## 2H-NiBaO3
the Bethe-Salpeter equation for an X-ray absorption spectrum (on r2SCAN's bands) results
X-ray absorption cross section at the first maximum of the oxygen K edge from the Bethe–Salpeter equation: 3.77 Mb

## CuRbO [I4/mmm, No. 139]
the Bethe-Salpeter equation for an X-ray absorption spectrum (on r2SCAN's bands) results
X-ray absorption cross section at the first maximum of the oxygen K edge from the Bethe–Salpeter equation: 2.15 Mb

## NOF [P21/m]
the Bethe-Salpeter equation for an X-ray absorption spectrum (on r2SCAN's bands) results
X-ray absorption cross section at the first maximum of the oxygen K edge from the Bethe–Salpeter equation: 4.82 Mb